First-principles data

crystal & space group & system & method & remark & result \\
\hline
NaClF2 & R-3m & - & HSE06+BSE & - & ground-state direct-exciton binding energy 3.832 eV \\
CsAsS2 & C2/c & - & r2SCAN+rVV10 & - & average volume per atom 33.7 Å³ per atom \\
Au5Sr6As & Immm & - & r2SCAN & - & mean Bader charge on strontium atoms 1.37 e; mean Bader charge on gold atoms -1.30 e; mean Bader charge on arsenic atoms -1.77 e \\
non-crystalline Ga2O3-SnO2-HfO2 (41.2 mol% SnO2 and 11.8 mol% HfO2, balance Ga2O3) & - & - & r2SCAN & a learned potential made the glass & static dielectric constant ε0 13.818 \\
Cu2Na3RbAs2 & Pm & - & r2SCAN & - & electric field gradient Vzz at Rb -3.88 ×10²¹ V/m²; quadrupole asymmetry parameter for rubidium 0.06; absolute value of eQV_zz/h at the rubidium nucleus 12.5 MHz; Rb NQR frequency ν_NQR (highest line) 6.27 MHz; electric field gradient Vzz at Cu -8.61 ×10²¹ V/m²; quadrupole asymmetry parameter for copper 0.21 \\
GaAg3Y2 & Pmm2 & - & r2SCAN & - & n(Ga 4p) per atom summed over filled states 2.6; barycentre of the filled part of the Ga 4p band referenced to the Fermi energy -2.16 eV \\
RhHf5 & C2/m & - & r2SCAN & - & average DOS within approximately ±0.2 eV of the Fermi level 0.961 states/eV per atom \\
Pd2Mg3Y2 & C2/m & - & r2SCAN & - & bare intraband plasma frequency ħω_p 4.20 eV; lowest unscreened intraband plasma energy over electric-field directions 3.43 eV; first (lowest) plasmon energy 10.82 eV; plasmonic quality factor −ε1/ε2 at 633 nm 0.90; solar absorptance of an opaque sample 32 %; fraction of daylight transmitted by a 10-nm-thick film 39 % \\
Mn3BrCl7 & P3m1 & - & HSE06 & - & calculated spin-resolved band gap (one channel) 4.71 eV \\
Lu6Ba4O13 & Iba2 & - & r2SCAN & - & average volume per atom 16.6 Å³ per atom \\
ZnGa2SiAs4 & I-42m & Sn on Ga's site, in the growth that favours it most & r2SCAN with HSE06 band edges & - & formation energy E_f of the defect with charge +1 for a Fermi level at the top of the valence band -0.35 eV; formation energy E_f of the defect with charge 0 for a Fermi level at the top of the valence band 1.31 eV; formation energy E_f of the defect with charge -1 for a Fermi level at the top of the valence band 3.09 eV \\
GeSe2 & Fdd2 & - & r2SCAN+rVV10 and r2SCAN & - & mean longitudinal optical phonon energy 23 meV \\